With TM, we obtain for Pb4MgTeS3Se (Cm) (remark: doubtful: it includes the strain energy of another functional's geometry) an energy of mixing from MgPb4S4Se and MgPb4Te4Se in the C2/m structure of 23.05 meV/atom.